Calculated properties

1. KS₃SiTl in C2/m: r²SCAN+rVV10 mean Bader charge (K) 0.85 e, mean Bader charge (Tl) 0.61 e, mean Bader charge (Si) 2.68 e, mean Bader charge (S) -1.38 e
2. CsGdO₃Zn in Cmcm: r2SCAN net moment 0.00 μB per atom
3. Bi₃Ca₅F in I4/mcm: r²SCAN+rVV10 electrons per atom (filled shells, Bi 6s) 1.8, band centre from the valence band top (filled shells, Bi 6s) -10.58 eV, electrons per atom (filled shells, Bi 6p) 4.9, band centre from the valence band top (filled shells, Bi 6p) -2.05 eV, electrons per atom (filled shells, F 2p) 5.8, band centre from the valence band top (filled shells, F 2p) -8.11 eV
4. AuPd₅Y₂ in Pbam: r2SCAN volume 17.4 Å³ per atom
5. Br₆Mo in R3̄, under 4 GPa: LDA lowest optical phonon at the zone centre (negative if imaginary) 67.56 cm⁻¹
6. Mo₂O₉Zn₃ in P2₁/m, molybdenum antisite on the zinc site, Wyck. 2e, frac. coords [0.35, 0.25, 0.2]: r²SCAN with HSE06 band edges unpaired electrons (charge +4) 0.00, unpaired electrons (charge +3) 1, unpaired electrons (charge +2) 2, unpaired electrons (charge +1) 3, unpaired electrons (charge 0) 2
7. MnGeSe3 in R-3, at 300 K: r²SCAN+rVV10 frequency below which heat is carried (50%) 47 cm-1, frequency below which heat is carried (90%) 78 cm-1
8. FeHf₂Ni₉ in P4/mmm: r2SCAN shear modulus 98.9 GPa, Young's modulus 255 GPa, Poisson ratio 0.29, density 10.8 g/cm³, hydrostatic bulk modulus 202 GPa, universal anisotropy index 0.41
9. BiLa₂O₂PPd₂ in P4mm: SevenNet-0 (machine-learned potential) (remark: doubtful: it relaxed to a cell whose proportions differ from the given one's by over 8%) energy of formation -1.81 eV per atom
10. chromium trifluoride in R3̄c, F 1s core electrons: r²SCAN+U binding energy from the valence band top 682.93 eV
11. InMg₂N₄Sb in Pmn2₁, indium vacancy: r²SCAN with HSE06 band edges unpaired electrons (charge +3) 0.00, unpaired electrons (charge +2) 1, unpaired electrons (charge +1) 0.00, unpaired electrons (charge 0) 1, unpaired electrons (charge -1) 0.00
12. pseudowollastonite-type strontium germanate in C2/c, (1 0 0) slab: r2SCAN surface energy 0.79 J/m²
13. NaTaO₃/KTaO₃ interface on CaSnO₃(001): a dielectric-dependent hybrid + SOC hole barrier from the first layer into the second 0.027 eV, calculated first layer's gap 4.192 eV, calculated second layer's gap 3.811 eV
14. CoMnP₄ in P2₁2₁2: r2SCAN energy of formation -0.43 eV per atom
15. C₂CeCo in Cc: r2SCAN states at the Fermi level 0.65 per eV per atom
16. BrINaTl in R3m: r²SCAN + SOC valence spin splitting 43 meV, valence spin splitting coefficient α 0.39 eV Å, conduction spin splitting 620 meV
17. Y2FeAlC in P4/mmm: r2SCAN net moment 0.00 μB per atom
18. FeCo3Pd2 in P2/m: PET-OMat-S (machine-learned potential) bulk modulus 149 GPa
19. Br₆CsPbRu in C2: r²SCAN+rVV10 energy of formation -0.95 eV per atom
20. AgNi₄Y in F4̄3m: r2SCAN Curie temperature 191 K, mean field temperature 250 K, Curie Weiss temperature 250 K, magnon bandwidth 548 meV
21. Os(101̄0)–monolayer MoSSe (Se side down) interface: r²SCAN+rVV10 unrelaxed work of separation 1.63 J/m², spacing 2.39 Å, work function of the contact 5.13 eV, change of vacuum level on adding the sheet 0.134 eV
22. RbCd4As3 in R-3m, (10-14) surface: the study of adsorption in HSE06+D4 (starting from r²SCAN's structures) adsorption energy of CO by HSE06+D4 -0.19 eV
23. Al₃CuHf₂ in P6₃/mmc: r2SCAN volume 16.4 Å³ per atom
24. SrRhF6 in P-1, (1-10) surface, ending in F over F and F: r2SCAN moment within spheres of topmost atoms (Rh) 0.58 μB
25. AsCu₃S₄ in P4̄3m, cadmium incorporated on the copper sublattice, 1/12 substitution: r2SCAN density of states within about 0.4 eV of the Fermi level 0.295 states/eV per atom
26. Sn2S3Se in P-1, +0.8% biaxial strain in the (100) plane: rVV10 lowest optical phonon at the zone centre (negative if imaginary) 59.76 cm⁻¹
27. EuCuScS3 in Cmcm: r2SCAN nearest neighbours (Cu–S) 2.29 Å, nearest neighbours (Sc–S) 2.61 Å, nearest neighbours (Eu–S) 2.91 Å
28. ordered CdTe₀.₅Se₀.₅ in I4̄2d, (1 0 2) slab: the study of adsorption in HSE06+D4 (starting from r²SCAN+rVV10's structures) adsorption energy of O by HSE06+D4 2.32 eV, adsorption energy of S by HSE06+D4 0.59 eV, adsorption energy of O less that of S by HSE06+D4 1.733 eV
29. AgLa₃Ru₂ in P4/mmm: r2SCAN mean interband ε2 from 800 to 2500 nm 37
30. orthorhombic SnTi₃: r2SCAN calculated band gap with spin-orbit coupling 0.00 eV
31. Cu₂FeO₄ in I4₁/amd: r²SCAN+U colour CIELAB (L*) 56, colour CIELAB (a*) -1, colour CIELAB (b*) -4, colour CIELAB (C*) 4
32. InLiO₈Rh₄ in F4̄3m: r2SCAN shear modulus 48.9 GPa, Young's modulus 133 GPa, Poisson ratio 0.36, density 6.79 g/cm³, hydrostatic bulk modulus 165 GPa, universal anisotropy index 0.23